Calculated properties

When monoclinic CoPtNi2Si4 in No. 6 (uniaxially strained by -1% along [100]) is calculated with r2SCAN, the atomic volume is 12.6 Å³ per atom. We ran r2SCAN on orthorhombic CsBaHgF6 in No. 74 and found that its atomic volume is 21.2 Å³ per atom. We ran r2SCAN on tetragonal CaMg8Zn4 in No. 139 and found that its real part of the relative permittivity at 633 nm is -25 and its imaginary part of the dielectric constant at a wavelength of 633 nm is 21. When monoclinic TlCdFBr2 in No. 11 (biaxially strained by -1% in the (001) plane) is calculated with r2SCAN+rVV10, the atomic volume is 26.5 Å³ per atom. When the 119Sn Mössbauer resonance in tetragonal Sr2Ag4SnBi3 in No. 115 is calculated with r2SCAN+rVV10, the tin isomer shift referenced to SnO2 or CaSnO3 is 2.38 mm/s, the ΔE_Q(Sn) is 1.48 mm/s, the EFG tensor eigenvalue V_zz for Sn is -17.9 ×10²¹ V/m² and the tin electric field gradient (EFG) asymmetry parameter is 0.00. When the (12-30) facet of hexagonal AcCl3 (actinium chloride) in No. 176 (outermost layer Cl, subsurface Cl, Ac and 2 Cl) is calculated with r2SCAN+rVV10, the surface energy σ is 0.34 J m-2. When cubic BaIrAs in No. 198 is calculated with r2SCAN+rVV10 (remark: metallic, and in good metals electrons carry most of the heat), the B/G ratio is 3.23, the longitudinal sound velocity is 3.77 km/s, the v_t is 1.76 km/s, the mean sound velocity v_m is 1.99 km/s, the θ_Debye is 203 K and the amorphous limit of the lattice thermal conductivity is 0.48 W/mK. We ran r2SCAN on monoclinic Ag2Pt3Se8 in No. 12 and found that its plasma frequency ω_p is 1.62 eV, its Fermi velocity v_F (rms) is 2.38 ×10⁵ m/s, its figure of merit ρ_0λ is 48.3 ×10⁻¹⁶ Ω m², its smallest principal plasma frequency is 1.00 eV, its largest principal plasma frequency is 1.90 eV and its best-axis ρλ is 35.8 ×10⁻¹⁶ Ω m². When trigonal ThHf2Se6 in No. 162 is calculated with r2SCAN+D4, the atomic volume is 28.4 Å³ per atom. When P63/mmc Sm(0001) on P-31m SrSb2O6(11-20) is calculated with r2SCAN+rVV10 with HSE06 band edges (remark: this method failed a lab check: a barrier's change between two metals on one substrate; 4f levels left out), the barrier height Φ_Bn is 0.50 eV and the barrier height Φ_Bp is 4.36 eV. When an As substitutional on Si in 2H-silicon carbide in No. 186 is calculated with a hydrogen-like model (on r2SCAN's band mass) (remark: a hydrogen-like estimate), the depth of the defect donor level from the conduction band edge (HSE06 hybrid functional) is 0.05 eV and the min(E_T − E_V, E_C − E_T) for the deepest defect level in HSE06 is 0.05 eV. When tetragonal Fe4Pd5Pt4 in No. 87 is calculated with r2SCAN, the elastic tensor component C11 is 272 GPa, the elastic tensor component C12 is 169 GPa, the elastic tensor component C13 is 172 GPa, the elastic tensor component C33 is 268 GPa, the elastic tensor component C44 is 96.7 GPa and the elastic tensor component C66 is 91.6 GPa.